First-principles data

| Compound | Space group | Functional | Remark | Result |
|---|---|---|---|---|
| antiperovskite Ca3PbO | - | PBE | - | unit cell volume 116.1 Å³; number of atoms in the cell 5; volume per atom 23.22 Å³ |
| CsTaS3 | Pna21 | r²SCAN+rVV10 | - | unit cell volume (Z = 4) 555.4 Å³ |
| Al5N2P2As | R3m | LDA | - | cell volume V (hexagonal axes, Z = 3) 483.1 Å³; volume per atom 16.10 Å³ |
| ZrTa2MoSiGe | C2 | PBEsol | - | volume of the conventional unit cell 197.6 Å³; number of atoms in the cell 12; volume per atom 16.46 Å³ |
| Ge2Sb2O5 | P-3m1 | LDA | - | unit cell volume (9 atoms) 126.3 Å³; volume per atom 14.03 Å³ |
| Cd3HgS2Te2 | R3m | PBEsol+D3(BJ) | - | cell volume V (hexagonal axes) 672.8 Å³; number of formula units Z 3 |
| LaSF (lanthanum fluorosulfide) | P-6m2 | r²SCAN | - | cell volume (3 atoms) 59.76 Å³; volume per atom 19.92 Å³ |
| Dy2Hg2Sn | Immm | r²SCAN | - | conventional cell volume (10 atoms) 256.3 Å³ |
| Sr3ZnON2 | P4/mmm | HSE06 | - | cell volume (7 atoms) 128.9 Å³; volume per atom 18.41 Å³ |
| Ba2CdWO6 | R-3 | PBE0 | - | unit cell volume (hexagonal axes) 436.5 Å³; number of atoms in the cell 30; volume per atom 14.55 Å³ |
| Cs4Ag2CuCdF12 | Pmmm | r²SCAN+U+rVV10 | - | conventional cell volume (40 atoms) 673.2 Å³ |
| Sc2Ir3Zn | P-3m1 | HSE06 | - | volume of the conventional unit cell (Z = 1) 92.64 Å³; volume per atom 15.44 Å³ |
| H2Si2C2O | P-3m1 | r²SCAN | - | unit cell volume 69.58 Å³; number of formula units Z 1 |
| FrAg2CuSe2 | C2/m | PET-MAD-S 1.6 (machine-learned potential) | doubtful: it relaxed to a cell whose proportions differ from the given one's by over 8% | volume of the unit cell (12 atoms) 395.8 Å³ |
| HfSiC2 | P3m1 | SevenNet-0 (machine-learned potential) | - | cell volume V (8 atoms) 104.2 Å³; volume per atom 13.03 Å³ |
| V4ZnC2S | P-6m2 | SG4 | - | unit-cell volume 90.18 Å³; number of formula units Z 1 |
| NbRh3 | Pm-3m | OFR2 | - | unit cell volume 57.24 Å³; number of atoms in the cell 4; volume per atom 14.31 Å³ |
| Y2FeIn3 | P6_3/mmc | r²SCAN | - | unit cell volume 276.5 Å³; number of atoms in the cell 12 |
| Nb4AuZnC2 | P-6m2 | r²SCAN | - | volume of the conventional unit cell 118.1 Å³; number of atoms in the cell 8 |
| Sn3SiO8 | P2/m | PBEsol | - | cell volume (12 atoms) 132.9 Å³ |
| SnGeSi | P3m1 | SevenNet-l3i5 (machine-learned potential) | - | unit-cell volume 156.0 Å³; number of formula units Z 2 |
| Sc2InYN4 | R-3m | r²SCAN | - | conventional cell volume (hexagonal axes) 301.3 Å³; number of atoms in the cell 24 |
| KNi2Se2 | I4/mmm | MACE-MPA-0 (machine-learned potential) | - | unit cell volume (Z = 2) 198.1 Å³; volume per atom 19.81 Å³ |
| Al3ScO6 | R-3 | MACE-MPA-0 (machine-learned potential) | - | cell volume (hexagonal axes) 594.8 Å³; number of atoms in the cell 60 |
| Ge2SiN4 | Imma | MACE-MPA-0 (machine-learned potential) | - | cell volume (Z = 4) 267.0 Å³ |
| BaS3 (barium trisulfide) | Aea2 | r²SCAN+D4 | - | cell volume (16 atoms) 449.1 Å³ |
| BeNiF6 | R-3 | r²SCAN+rVV10 | - | unit cell volume (hexagonal axes, Z = 3) 216.0 Å³; volume per atom 9.000 Å³ |
| PtCu2 | I4_1/amd | r²SCAN | - | conventional cell volume (Z = 8) 308.2 Å³; volume per atom 12.84 Å³ |
| KCu3PdO6 | R-3m | r²SCAN | - | unit-cell volume (hexagonal axes) 569.6 Å³; number of formula units Z 3; volume per atom 17.26 Å³ |
| SrCrNiP2 | I-4m2 | MACE-MPA-0 (machine-learned potential) | - | cell volume V (10 atoms) 177.5 Å³ |
| Ge2WSe7 | Pc | r²SCAN | - | unit cell volume (Z = 4) 1212 Å³ |
| Pd4Zn3Ag2 | Immm | r²SCAN | - | unit-cell volume (Z = 2) 268.2 Å³ |